First-principles data

Task: estimate the r2SCAN+rVV10 result for In3S (R-3m).
Answer: ⟨ε_2^inter⟩ (λ = 800–2500 nm) 29.8, spectrally averaged (700–1350 nm) volume-normalised absorption of a small nanosphere in water 4.4 μm² per μm³ and spectrally averaged (400–700 nm) volume-normalised absorption of a small nanosphere in water 13.1 μm² per μm³